Computed values

rhombohedral B2O6ScTm in No. 148
functional: harmonic phonons in HSE06 (as a correction to r2SCAN's)
vibrational contribution to the entropy at T = 298 K at the HSE06 level: 154 J/(mol K)
heat capacity at 298 K in the harmonic approximation (HSE06): 158 J/(mol K)
upper edge divided by lower edge of the lowest-frequency gap in the HSE06 phonon spectrum (set to 1 without a gap): 1.05
ω_max(Γ) (HSE06, no LO-TO splitting): 1264 cm⁻¹
wavenumber of the largest imaginary mode at the HSE06 level (written as negative, 0 if absent): 0 cm⁻¹
lowest HSE06 optical phonon frequency at Γ (negative if imaginary): 134 cm⁻¹

monoclinic Cd2IrLi3O6 in No. 12
functional: DFT-r2SCAN
energy above the convex hull: 70 meV atom⁻¹
atomization energy per atom: 4.04 eV/atom
density of states at the Fermi level: 0.15 per eV per atom
bare electronic specific heat coefficient γ: 4.3 mJ/(mol K²)
density: 6.71 g/cm3
DFT+SOC formation energy: -1.467 eV/atom

amorphous Zn62In17Ge15Ga6 oxide
functional: r2SCAN+rVV10
remark: a learned potential made the glass
vibrational contribution to the entropy at room temperature: 2.68 k_B per atom
zero-point energy per atom: 62.7 meV atom⁻¹

hexagonal Ga6Rh4Y in No. 187
functional: DFT-r2SCAN
energy above the convex hull: 98 meV atom⁻¹
atomization energy per atom: 4.58 eV/atom
density of states at the Fermi level: 0.36 per eV per atom
bare electronic specific heat coefficient γ: 9.3 mJ/(mol K²)
density: 8.60 g/cm3

MnCoRuGa in F-43m
functional: DFT-r2SCAN
energy above the convex hull: 23 meV atom⁻¹
atomization energy per atom: 4.54 eV/atom
density of states at the Fermi level: 0.43 per eV per atom
bare electronic specific heat coefficient γ: 4.00 mJ/(mol K²)
density: 9.31 g/cm3

layered perovskite F4K2Mg
functional: DFT-r2SCAN
S_vib(50 K): 11.9 J/(mol K)
S_vib(100 K): 51.1 J/(mol K)
S_vib(200 K): 127.4 J/(mol K)
S_vib(298 K): 185.5 J/(mol K)
S_vib(600 K): 299.6 J/(mol K)
S_vib(1000 K): 386.4 J/(mol K)

cubic CuGaPtTi in No. 216
functional: DFT-r2SCAN
energy above the convex hull: 48 meV atom⁻¹
atomization energy per atom: 4.91 eV/atom
density of states at the Fermi level: 0.30 per eV per atom
bare electronic specific heat coefficient γ: 2.84 mJ/(mol K²)
density: 10.94 g/cm3
DFT+SOC formation energy: -0.628 eV/atom

orthorhombic PtZnZr in No. 62
functional: DFT-r2SCAN
energy above the convex hull: 38 meV atom⁻¹
atomization energy per atom: 5.16 eV/atom
density of states at the Fermi level: 0.52 per eV per atom
bare electronic specific heat coefficient γ: 3.69 mJ/(mol K²)
density: 11.18 g/cm3
DFT+SOC formation energy: -0.874 eV/atom

rhombohedral Cu3O6Ru in No. 148
functional: DFT-r2SCAN
energy above the convex hull: 79 meV atom⁻¹
atomization energy per atom: 4.26 eV/atom
density of states at the Fermi level: 0.29 per eV per atom
bare electronic specific heat coefficient γ: 6.9 mJ/(mol K²)
density: 6.40 g/cm3

rhombohedral Cu3Pt3S8 in No. 166
functional: DFT-r2SCAN
energy above the convex hull: 8 meV atom⁻¹
atomization energy per atom: 4.13 eV/atom
density of states at the Fermi level: 0.21 per eV per atom
bare electronic specific heat coefficient γ: 6.9 mJ/(mol K²)
density: 6.78 g/cm3
DFT+SOC formation energy: -0.394 eV/atom

tetragonal AlAuTi2 in No. 123
functional: DFT-r2SCAN
energy above the convex hull: 0.0 meV atom⁻¹
atomization energy per atom: 4.61 eV/atom
density of states at the Fermi level: 0.52 per eV per atom
bare electronic specific heat coefficient γ: 4.92 mJ/(mol K²)
density: 8.13 g/cm3
DFT+SOC formation energy: -0.547 eV/atom

hexagonal GeHfRh in No. 189
functional: DFT-r2SCAN
energy above the convex hull: 9 meV atom⁻¹
atomization energy per atom: 6.15 eV/atom
density of states at the Fermi level: 0.56 per eV per atom
bare electronic specific heat coefficient γ: 3.99 mJ/(mol K²)
density: 12.02 g/cm3
DFT+SOC formation energy: -0.925 eV/atom

monoclinic Fe2O16P5 in No. 13
functional: r2SCAN+U
energy above the convex hull: 43 meV atom⁻¹
density of states at the Fermi level: 0.21 per eV per atom
bare electronic specific heat coefficient γ: 11.3 mJ/(mol K²)
density: 2.73 g/cm3

tetragonal MnRu2Ta in No. 123
functional: DFT-r2SCAN
energy above the convex hull: 15 meV atom⁻¹
atomization energy per atom: 6.32 eV/atom
density of states at the Fermi level: 0.43 per eV per atom
bare electronic specific heat coefficient γ: 4.08 mJ/(mol K²)
density: 12.26 g/cm3
DFT+SOC formation energy: -0.385 eV/atom

monoclinic Se8Ta3W in No. 8
functional: r2SCAN+rVV10
atomization energy per atom: 5.44 eV/atom
density of states at the Fermi level: 0.16 per eV per atom
bare electronic specific heat coefficient γ: 4.7 mJ/(mol K²)
density: 8.63 g/cm3
DFT+SOC formation energy: -0.851 eV/atom
experiment: W0.25Ta0.75Se2 (alloy, CdCl2 type, R-3m): density = 8.79 g/cm³ (powder, X-ray density)

orthorhombic Pd4Sc11Zn9 in No. 65
functional: DFT-r2SCAN
energy above the convex hull: 19 meV atom⁻¹
atomization energy per atom: 3.64 eV/atom
density of states at the Fermi level: 0.64 per eV per atom
bare electronic specific heat coefficient γ: 36.2 mJ/(mol K²)
density: 5.72 g/cm3

melt-quenched amorphous Fe56Co20Si8B16
functional: DFT-r2SCAN
remark: a learned potential made the glass
vibrational contribution to the entropy at room temperature: 2.99 k_B per atom
zero-point energy per atom: 48.7 meV atom⁻¹

tetragonal Ge2PdPtZr in No. 119
functional: PBEsol+DMFT
Sommerfeld constant: 5.890 mJ/(mol K²)

monoclinic HfSi2Ti in No. 5
functional: PBEsol+DMFT
Sommerfeld constant: 3.392 mJ/(mol K²)

tetragonal Ni2Si2Ta in No. 139
functional: PBEsol+DMFT
Sommerfeld constant: 4.835 mJ/(mol K²)

BeCdGe2As4 in I-4
functional: DFT-r2SCAN
S_vib(50 K): 29.6 J/(mol K)
S_vib(100 K): 85.6 J/(mol K)
S_vib(200 K): 181.6 J/(mol K)
S_vib(298 K): 251.2 J/(mol K)
S_vib(600 K): 383.2 J/(mol K)
S_vib(1000 K): 483.2 J/(mol K)

orthorhombic Ca6PdZn5 in No. 65
functional: DFT-r2SCAN
energy above the convex hull: 55 meV atom⁻¹
atomization energy per atom: 2.29 eV/atom
density of states at the Fermi level: 0.67 per eV per atom
bare electronic specific heat coefficient γ: 19.0 mJ/(mol K²)
density: 3.91 g/cm3

glassy Te79Se21
functional: r2SCAN+rVV10
remark: a learned potential made the glass
vibrational contribution to the entropy at room temperature: 6.09 k_B per atom
zero-point energy per atom: 17.2 meV atom⁻¹

rhombohedral Ge7SnTe8 in No. 160
functional: r2SCAN+rVV10
S_vib(50 K): 126 J/(mol K)
S_vib(100 K): 318 J/(mol K)
S_vib(200 K): 566 J/(mol K)
S_vib(298 K): 720 J/(mol K)
S_vib(600 K): 997 J/(mol K)
S_vib(1000 K): 1200 J/(mol K)